{"compound": "BaCd4La", "space_group": "F-43m, no. 216", "method": "HSE12", "unit cell volume [Å³]": 681.3, "number of atoms in the cell": 24}
{"compound": "RaPdO2", "space_group": "Cmcm, no. 63", "method": "r2SCAN+rVV10", "volume of the unit cell [Å³]": 292.5, "number of formula units Z": 4}
{"compound": "full-Heusler MnFe2Si", "method": "DFT (PBEsol)", "cell volume V (Z = 4) [Å³]": 168.2}
{"compound": "FeNi5", "space_group": "P-3m1, no. 164", "method": "DFT (PBE)", "unit cell volume (Z = 1) [Å³]": 66.09, "volume per atom [Å³]": 11.02}
{"compound": "ScZrN2", "space_group": "P4/mmm, no. 123", "method": "r2SCAN meta-GGA", "volume of the unit cell [Å³]": 46.76, "number of atoms in the cell": 4}
{"compound": "Pb2Ge2C", "space_group": "Cm, no. 8", "method": "DFT (PBE)", "cell volume V [Å³]": 480.2, "number of atoms in the cell": 20}
{"compound": "VW3Se7Te", "space_group": "P3m1, no. 156", "method": "HSE06+D3(BJ)", "unit-cell volume [Å³]": 232.7, "number of atoms in the cell": 12}
{"compound": "ilmenite-type LiNbO3", "space_group": "R-3", "method": "DFT (PBE)", "unit cell volume (hexagonal axes) [Å³]": 343.3, "number of atoms in the cell": 30, "volume per atom [Å³]": 11.44}
{"compound": "CdCl2-type nickel iodide", "method": "LAK", "cell volume (hexagonal axes, 9 atoms) [Å³]": 292.7, "volume per atom [Å³]": 32.52}
{"compound": "BeCd3S2Se2", "space_group": "R3m, no. 160", "method": "r2SCAN meta-GGA", "unit-cell volume (hexagonal axes, 24 atoms) [Å³]": 578.8}
{"compound": "Zr3Pt4Sb4", "space_group": "I-42m, no. 121", "method": "DFT-LDA", "volume of the unit cell [Å³]": 495.9, "number of atoms in the cell": 22}
{"compound": "HfZrS4", "space_group": "P-4m2, no. 115", "method": "MACE-MPA-0 (machine-learned potential)", "conventional cell volume [Å³]": 124.8, "number of formula units Z": 1, "volume per atom [Å³]": 20.79}